DFT results

MS-PBEl run on TaAlRu3 (space group Cmcm) finished: unit-cell volume = 288.5 Å³, number of atoms in the cell = 20
PET-MAD-S 1.6 (machine-learned potential) run on SrGeF6 (space group R-3m) finished: volume of the conventional unit cell (hexagonal axes) = 297.9 Å³, number of formula units Z = 3
GGA-PBEsol run on GaIn3As2Sb2 (space group Pmm2) finished: unit cell volume (8 atoms) = 238.9 Å³, volume per atom = 29.86 Å³
HSE06 hybrid DFT run on Hf2Ti2BiSb (space group I4mm) finished: volume of the unit cell (Z = 2) = 247.1 Å³
r2SCAN+U run on VTiO4 (space group P2/c) finished: volume of the unit cell (12 atoms) = 120.4 Å³
r2SCAN meta-GGA run on Pt2Ti (space group I4/mmm) finished: volume of the conventional unit cell (Z = 2) = 93.48 Å³
WC run on Ag3Cs3As2 (space group R-3m) finished: unit cell volume (hexagonal axes) = 754.1 Å³, number of formula units Z = 3
optPBE-vdW run on AlPd8 (space group I4/mmm) finished: volume of the unit cell = 274.4 Å³, number of formula units Z = 2, volume per atom = 15.25 Å³
rMS-RPBEl run on PdPt3Sn4 (space group Pm) finished: volume of the conventional unit cell (Z = 1) = 155.0 Å³
MACE-MPA-0 (machine-learned potential) run on Sn5InNi2Sr2 (space group Amm2) finished: unit cell volume = 503.0 Å³, number of atoms in the cell = 20
DFT-LDA run on MgTe (space group P63mc) finished: unit cell volume (Z = 6) = 394.1 Å³
rev-vdW-DF2 run on Ge2SiC (space group P-6m2) finished: unit cell volume (4 atoms) = 86.73 Å³
r2SCAN+SOC run on VNbC (space group P21/m) finished: unit cell volume (6 atoms) = 75.31 Å³
GGA-PBEsol run on Nb2S5 (space group C2/m) finished: unit-cell volume (14 atoms) = 340.9 Å³
mBEEF run on Fe3VSe4 (space group P-43m) (remark: doubtful) finished: cell volume V = 183.5 Å³, number of atoms in the cell = 8, volume per atom = 22.94 Å³
SCAN+rVV10 run on In2PbBaN2 (space group Imma) finished: volume of the conventional unit cell = 523.8 Å³, number of formula units Z = 4
r2SCAN+U run on TcNiO3 (space group R-3) finished: volume of the unit cell (hexagonal axes) = 313.2 Å³, number of formula units Z = 6
DFT-LDA run on Li5PSe (space group P4/mmm) finished: volume of the unit cell = 101.0 Å³, number of formula units Z = 1
r2SCAN meta-GGA run on Mn2CoSi3 (space group P21) finished: cell volume V (48 atoms) = 546.7 Å³
r2SCAN-L run on PtNb (space group P4/mmm) finished: volume of the unit cell (Z = 1) = 32.77 Å³
SevenNet-0 (machine-learned potential) run on GaAlNAs (space group P-6m2) (remark: doubtful: it relaxed to a cell whose proportions differ from the given one's by over 8%) finished: cell volume (Z = 1) = 70.12 Å³, volume per atom = 17.53 Å³
DFT-LDA run on epsilon-FeSi-type NiSi finished: unit-cell volume = 86.58 Å³, number of formula units Z = 4
PET-OMat-S (machine-learned potential) run on CoRu2Ni (space group P-6m2) finished: unit-cell volume (Z = 1) = 49.47 Å³, volume per atom = 12.37 Å³
EAM (force field) run on Pd3AuW2 (space group Pmm2) finished: unit cell volume (Z = 1) = 98.70 Å³